First-principles data

| compound | space group | case | theory | remark | result |
|---|---|---|---|---|---|
| MgAs2 | I4122 | at 3 GPa | DFT (r2SCAN) | - | lowest optical phonon at the zone centre (negative if imaginary) 82.38 cm⁻¹; mean lattice thermal conductivity at 300 K 6.025 W/(m K); lattice thermal conductivity across the c axis at 300 K 5.113 W/(m K); lattice thermal conductivity along the c axis at 300 K 7.849 W/(m K); mean lattice thermal conductivity at 300 K with a single isotope of each element 6.067 W/(m K) |
| amorphous Ge61Al33Ti6 oxide | - | - | DFT (r2SCAN) | a learned potential made the glass | static dielectric constant 8.186 |
| wurtzite gallium mononitride | - | complex formed by Ge substituting for Ga and Be substituting for Ga | hybrid DFT (HSE06) | shallow levels aren't counted | only stable charge 0 e |
| Ca5Ni2Sb | I4/mcm | - | DFT (r2SCAN) | - | resistivity times mean free path along worst axis 84.6 ×10⁻¹⁶ Ω m² |